| compound | symmetry | system | theory | remark | result |
|---|---|---|---|---|---|
| wurtzite MnTe | No. 186 | ε_biax = -1% in the (10-10) plane | DFT (PBEsol) | not the ground state | net magnetic moment μ 2.46 Bohr magnetons per atom |
| Mn-Ag-Au compound MnAg4Au5 | No. 123 | - | DFT (r2SCAN) | - | bulk resistivity times mean free path along the axis where the product is largest 14.4 ×10⁻¹⁶ Ω m² |